Crystal, Symmetry, Method, Result
Ba1 Ca1 Sr2 Te4, "P2/m, No. 10", DFT-PBEsol, cell volume V (8 atoms) 292.2 Å³
O4 Sr3 Zn1, "Pm-3m, No. 221", DFT-r2SCAN, unit cell volume (Z = 1) 125.7 Å³; volume per atom 15.71 Å³
Bi2 La4 P1 Te1, "P2/m, No. 10", r2SCAN+rVV10, unit cell volume (Z = 1) 266.7 Å³
C1 Mo1 Ti1, "P3m1, No. 156", DFT-PBE, cell volume V (3 atoms) 37.88 Å³